Computed values

Crystal; Space group; Functional; Result
orthorhombic Co-Pd compound CoPd₃; Imm2, orthorhombic; r2SCAN; unit cell volume (8 atoms) 114.4 Å³
In6Se5; C2/m; PET-MAD-S 1.6 (machine-learned potential); "unit cell volume (22 atoms) 580.5 Å³; volume per atom 26.39 Å³"
monoclinic thorium tantalum oxide (ThTa₂O₇); C2/m, monoclinic; r2SCAN; "volume of the unit cell 500.0 Å³; number of formula units Z 4"
orthorhombic hafnium vanadium niobium nitride (HfVNb₂N₂); Amm2, orthorhombic; HSE06; unit-cell volume (12 atoms) 157.5 Å³
tetragonal zirconium vanadium nitride (ZrV₂N); P4/nmm, tetragonal; r2SCAN; unit-cell volume (Z = 2) 104.2 Å³
orthorhombic Sn₂CGe; Pmm2, orthorhombic; PBEsol; cell volume V (4 atoms) 84.41 Å³
cubic Ga-Ru-Ir compound Ga₂RuIr; Fm3̄m, cubic; r2SCAN; "unit cell volume 217.4 Å³; number of formula units Z 4; volume per atom 13.59 Å³"
CrTe2; Cmcm; rVV10; "unit cell volume 313.7 Å³; number of atoms in the cell 12"
Co4Al3Si; P4/mmm; PBEsol; "conventional cell volume 88.33 Å³; number of formula units Z 1; volume per atom 11.04 Å³"
rhombohedral Ag-Zn-Al compound Ag₂Zn₃Al; R3̄m, rhombohedral; PBEsol; "unit cell volume (hexagonal axes) 273.2 Å³; number of formula units Z 3"
triclinic aluminum indium selenide (AlIn₃Se₄); P1, triclinic; PET-OMat-S+D3(BJ) (machine-learned potential); "volume of the unit cell 204.5 Å³; number of formula units Z 1; volume per atom 25.56 Å³"
orthorhombic sodium mercury chloride (NaHgCl₃); Pnma, orthorhombic; HSE06+D3; conventional cell volume (20 atoms) 499.4 Å³
Li2AgAsSeS3; Cm; HSE06; "cell volume 347.6 Å³; number of atoms in the cell 16"
double perovskite Cs₂NaYbCl₆; -; PET-OMat-S (machine-learned potential); "unit-cell volume 1268 Å³; number of atoms in the cell 40"
monoclinic hafnium zirconium oxide (HfZr₂O₆); C2, monoclinic; PBE; "unit-cell volume 456.7 Å³; number of formula units Z 2"
Nb2Se3; P21/m; LDA; unit cell volume (10 atoms) 190.3 Å³
Cd2HgS2Te; Cm; PBEsol; "unit cell volume 332.4 Å³; number of formula units Z 2; volume per atom 27.70 Å³"
cubic W-Mo compound WMo; Fd3̄m, cubic; r2SCAN; "volume of the unit cell 252.5 Å³; number of formula units Z 8"
tetragonal Sc₂VPO₈; I4̄m2, tetragonal; r2SCAN; "cell volume 268.4 Å³; number of atoms in the cell 24; volume per atom 11.18 Å³"
rhombohedral MgZn₄SeTe₄; R3m, rhombohedral; r2SCAN; "conventional cell volume (hexagonal axes) 850.4 Å³; number of atoms in the cell 30"
monoclinic PdPtOCl₂; C2/c, monoclinic; r2SCAN; "volume of the unit cell (Z = 4) 408.7 Å³; volume per atom 20.44 Å³"
tetragonal Nb-Mo-Cu compound Nb₂MoCu; P4/mmm, tetragonal; BEEF-vdW; "cell volume (4 atoms) 64.80 Å³; volume per atom 16.20 Å³"
rhombohedral InBSb₂; R3m, rhombohedral; r2SCAN; unit-cell volume (hexagonal axes, 12 atoms) 315.3 Å³
orthorhombic gallium thorium bromide (Ga₂ThBr₆); Pnnm, orthorhombic; r²SCAN+rVV10; "conventional cell volume 638.5 Å³; number of atoms in the cell 18"